{"compound": "amorphous Ni50Ta50 alloy", "method": "r²SCAN", "remark": "a learned potential made the glass; some cells are partly ordered", "total density of states (TDOS) at E_F [per eV per atom]": 0.82, "noninteracting Sommerfeld coefficient [×10⁻⁴ k_B/K per atom]": 2.3}
{"compound": "sapphire (alumina) (Al2O3)", "method": "r2SCAN, quasi-harmonic to first order, at constant pressure, with the electrons' part, if any", "heat capacity at constant pressure at room temperature (r2SCAN) [J/(mol K)]": 80.0, "experiment": "heat capacity 78 J/(mol K) (ceramic, 99% alumina)"}
{"compound": "Ba2SrPd", "space_group": "Immm, no. 71", "method": "r2SCAN+rVV10", "energy above the hull (EAH) [meV per atom]": 0.0, "cohesive energy E_c [eV atom⁻¹]": 3.05, "total density of states (TDOS) at E_F [per eV per atom]": 0.50, "band value of the electronic specific heat coefficient [mJ/(mol K²)]": 4.68, "calculated density [g/cm³]": 4.10}
{"compound": "VCrMnGe", "space_group": "F-43m, no. 216", "method": "PBEsol+DMFT", "electronic heat capacity coefficient [mJ/(mol K²)]": 18.856}
{"compound": "Ti3Zn3O", "space_group": "Fd-3m", "method": "r²SCAN", "energy above the hull (EAH) [meV per atom]": 0.0, "cohesive energy E_c [eV atom⁻¹]": 4.08, "total density of states (TDOS) at E_F [per eV per atom]": 0.63, "band value of the electronic specific heat coefficient [mJ/(mol K²)]": 10.36, "calculated density [g/cm³]": 6.38}
{"compound": "TaMoAs2", "space_group": "Imm2", "method": "PBEsol+DMFT", "electronic heat capacity coefficient [mJ/(mol K²)]": 3.564}
{"compound": "SrAu3Sn2", "space_group": "C2/m", "method": "r²SCAN", "energy above the hull (EAH) [meV per atom]": 36, "cohesive energy E_c [eV atom⁻¹]": 3.57, "total density of states (TDOS) at E_F [per eV per atom]": 0.30, "band value of the electronic specific heat coefficient [mJ/(mol K²)]": 4.20, "calculated density [g/cm³]": 10.95, "energy of formation including the spin-orbit interaction [eV atom⁻¹]": -0.474}
{"compound": "MoNi3Zn2", "space_group": "P4/mmm", "method": "PBEsol+DMFT", "electronic heat capacity coefficient [mJ/(mol K²)]": 9.204}